{"compound": "Y4Al2O9", "space_group": "P21/c", "system": "N on O's site, site 4e at 0.43 0.24 0.62", "method": "r²SCAN with HSE06 band edges", "zero-phonon line (ZPL) for electron capture at q = 0 [eV]": 3.63, "dFC (electron capture, initial charge state 0) [eV]": 1.36, "mean phonon energy Eph for capture of an electron by the 0 charge state [meV]": 64, "Huang–Rhys factor (lower bound) for electron capture in the 0 charge state": 21.2, "Eem (radiative e⁻ capture, initial charge 0) [eV]": 2.26}
{"compound": "6H-Ta2Ba4O9", "space_group": "No. 176", "system": "vacancy on the O sublattice (V_O), 6h site at (0.47, 0.05, 0.25)", "method": "r²SCAN with HSE06 band edges", "remark": "From another starting structure this defect rearranged the whole cell, so a lower form exists, its energies are upper limits, and its levels may be wrong", "zero-phonon transition energy for hole capture by the q = +1 defect [eV]": 3.18, "E_rel (h⁺ capture at q = +1) [eV]": 1.20, "average phonon energy ⟨ħω⟩ for hole trapping at a defect of charge +1 [meV]": 49, "S (Huang–Rhys, lower bound) for h⁺ capture at q = +1": 24.4, "classical barrier for nonradiative hole capture in charge state +1 [eV]": 0.82, "emission peak energy for radiative hole capture in charge state +1 [eV]": 1.98}
{"compound": "ZrMo2O8", "space_group": "C2/m", "system": "interstitial O", "method": "hybrid DFT (HSE06)", "zero-phonon line (ZPL) for electron capture at q = +1 [eV]": 2.80, "dFC (electron capture, initial charge state +1) [eV]": 1.79, "mean phonon energy Eph for capture of an electron by the +1 charge state [meV]": 79, "classical CC-diagram barrier to nonradiative electron trapping by a defect of charge +1 [eV]": 0.14, "Eem (radiative e⁻ capture, initial charge +1) [eV]": 1.01, "emission FWHM at room temperature for electron capture in charge state +1 [eV]": 0.93}
{"compound": "ZnMg2Te3", "space_group": "No. 9", "system": "vacancy on the Te sublattice (V_Te), crystallographic site 4a located at 0.38, 0.08, 0.14", "method": "r²SCAN+rVV10 with HSE06 band edges", "zero-phonon transition energy for hole capture by the q = +1 defect [eV]": 1.56, "E_rel (h⁺ capture at q = +1) [eV]": 1.20, "average phonon energy ⟨ħω⟩ for hole trapping at a defect of charge +1 [meV]": 18, "S (Huang–Rhys, lower bound) for h⁺ capture at q = +1": 67.0, "classical barrier for nonradiative hole capture in charge state +1 [eV]": 0.03}
{"compound": "low clinoenstatite MgSiO3", "system": "Li at the Mg position (Li_Mg), Wyck. 4e, frac. coords [0.24, 0.01, 0.46]", "method": "DD-RSH-CAM", "remark": "further charges may be stable", "zero-phonon line (ZPL) for electron capture at q = 0 [eV]": 6.28, "dFC (electron capture, initial charge state 0) [eV]": 1.70, "mean phonon energy Eph for capture of an electron by the 0 charge state [meV]": 86, "Huang–Rhys factor (lower bound) for electron capture in the 0 charge state": 19.7, "classical CC-diagram barrier to nonradiative electron trapping by a defect of charge 0 [eV]": 3.09, "Eem (radiative e⁻ capture, initial charge 0) [eV]": 4.58}
{"compound": "BeZn2O3", "space_group": "No. 44", "system": "O self-interstitial (O_i)", "method": "r²SCAN with HSE06 band edges", "zero-phonon transition energy for hole capture by the q = -1 defect [eV]": 2.57, "E_rel (h⁺ capture at q = -1) [eV]": 1.83}
{"compound": "Ga2Sr3P4", "space_group": "No. 15", "system": "Si at the Ga position (Si_Ga)", "method": "r²SCAN with HSE06 band edges", "zero-phonon transition energy for hole capture by the q = 0 defect [eV]": 1.55, "E_rel (h⁺ capture at q = 0) [eV]": 0.22, "average phonon energy ⟨ħω⟩ for hole trapping at a defect of charge 0 [meV]": 26, "S (Huang–Rhys, lower bound) for h⁺ capture at q = 0": 8.5, "classical barrier for nonradiative hole capture in charge state 0 [eV]": 2.01, "emission peak energy for radiative hole capture in charge state 0 [eV]": 1.33}
{"compound": "AgBS2", "space_group": "No. 161", "system": "vacancy on the S sublattice (V_S), 18b (0.04, 0.25, 0.64)", "method": "r²SCAN with HSE06 band edges", "zero-phonon transition energy for hole capture by the q = -1 defect [eV]": 2.47, "E_rel (h⁺ capture at q = -1) [eV]": 0.27, "average phonon energy ⟨ħω⟩ for hole trapping at a defect of charge -1 [meV]": 53, "classical barrier for nonradiative hole capture in charge state -1 [eV]": 4.48, "emission peak energy for radiative hole capture in charge state -1 [eV]": 2.20, "full width at half maximum of the emission band at room temperature for hole capture at charge -1 [eV]": 0.32}
{"compound": "AlSr2BaO4F", "space_group": "No. 140", "system": "N at the O position (N_O)", "method": "r²SCAN with HSE06 band edges", "zero-phonon line (ZPL) for electron capture at q = 0 [eV]": 3.46, "dFC (electron capture, initial charge state 0) [eV]": 1.06, "mean phonon energy Eph for capture of an electron by the 0 charge state [meV]": 54, "Huang–Rhys factor (lower bound) for electron capture in the 0 charge state": 19.7, "classical CC-diagram barrier to nonradiative electron trapping by a defect of charge 0 [eV]": 1.36, "Eem (radiative e⁻ capture, initial charge 0) [eV]": 2.40}
{"compound": "Si2CN4", "space_group": "No. 41", "system": "In at the C position (In_C)", "method": "hybrid DFT (HSE06)", "remark": "further charges may be stable", "zero-phonon line (ZPL) for electron capture at q = 0 [eV]": 3.88, "classical CC-diagram barrier to nonradiative electron trapping by a defect of charge 0 [eV]": 2.23, "Eem (radiative e⁻ capture, initial charge 0) [eV]": 2.92}
{"compound": "Pb2B2O5", "space_group": "No. 1", "system": "O self-interstitial (O_i)", "method": "r²SCAN with HSE06 band edges", "remark": "further charges may be stable", "zero-phonon line (ZPL) for electron capture at q = -1 [eV]": 1.92, "dFC (electron capture, initial charge state -1) [eV]": 1.10, "Eem (radiative e⁻ capture, initial charge -1) [eV]": 0.82, "emission FWHM at room temperature for electron capture in charge state -1 [eV]": 0.65}
{"compound": "InScAg2O4", "space_group": "No. 164", "system": "vacancy on the In sublattice (V_In)", "method": "r²SCAN with HSE06 band edges", "remark": "further charges may be stable", "zero-phonon line (ZPL) for electron capture at q = -2 [eV]": 0.88, "dFC (electron capture, initial charge state -2) [eV]": 0.46, "mean phonon energy Eph for capture of an electron by the -2 charge state [meV]": 46, "Huang–Rhys factor (lower bound) for electron capture in the -2 charge state": 9.8, "classical CC-diagram barrier to nonradiative electron trapping by a defect of charge -2 [eV]": 0.10, "Eem (radiative e⁻ capture, initial charge -2) [eV]": 0.42}
{"compound": "RuSi4P4", "space_group": "No. 1", "system": "O at the P position (O_P), crystallographic site 1a located at 0.77, 0.64, 0.56", "method": "r²SCAN with HSE06 band edges", "remark": "further charges may be stable", "zero-phonon transition energy for hole capture by the q = -1 defect [eV]": 1.48, "E_rel (h⁺ capture at q = -1) [eV]": 0.87, "average phonon energy ⟨ħω⟩ for hole trapping at a defect of charge -1 [meV]": 14, "S (Huang–Rhys, lower bound) for h⁺ capture at q = -1": 62.5, "classical barrier for nonradiative hole capture in charge state -1 [eV]": 0.11, "emission peak energy for radiative hole capture in charge state -1 [eV]": 0.61}
{"compound": "K4GeSe4", "space_group": "No. 218", "system": "F at the Se position (F_Se), atomic position 24i: 0.1, 0.35, 0.61", "method": "r²SCAN+rVV10 with HSE06 band edges", "remark": "further charges may be stable", "zero-phonon transition energy for hole capture by the q = -1 defect [eV]": 1.80, "E_rel (h⁺ capture at q = -1) [eV]": 0.75, "average phonon energy ⟨ħω⟩ for hole trapping at a defect of charge -1 [meV]": 22, "S (Huang–Rhys, lower bound) for h⁺ capture at q = -1": 34.0, "classical barrier for nonradiative hole capture in charge state -1 [eV]": 0.37, "emission peak energy for radiative hole capture in charge state -1 [eV]": 1.05}
{"compound": "NiCa4O6", "space_group": "No. 167", "system": "Li at the Ca position (Li_Ca), crystallographic site 6a located at 0, 0, 0.25", "method": "r²SCAN with HSE06 band edges", "zero-phonon line (ZPL) for electron capture at q = 0 [eV]": 2.27, "dFC (electron capture, initial charge state 0) [eV]": 0.64, "mean phonon energy Eph for capture of an electron by the 0 charge state [meV]": 52, "Huang–Rhys factor (lower bound) for electron capture in the 0 charge state": 12.2, "classical CC-diagram barrier to nonradiative electron trapping by a defect of charge 0 [eV]": 1.04, "Eem (radiative e⁻ capture, initial charge 0) [eV]": 1.63}
{"compound": "Y7LaO12", "space_group": "No. 15", "system": "Mg at the La position (Mg_La)", "method": "r²SCAN with HSE06 band edges", "zero-phonon line (ZPL) for electron capture at q = 0 [eV]": 4.48, "dFC (electron capture, initial charge state 0) [eV]": 1.16, "mean phonon energy Eph for capture of an electron by the 0 charge state [meV]": 48, "Huang–Rhys factor (lower bound) for electron capture in the 0 charge state": 24.2, "classical CC-diagram barrier to nonradiative electron trapping by a defect of charge 0 [eV]": 2.37, "Eem (radiative e⁻ capture, initial charge 0) [eV]": 3.32}